Computed values

Q: What does r²SCAN give for tetragonal TaNi₃Ir₄ in I4/mmm?
A: The mean energy of a set of vacancies is 1.80 eV.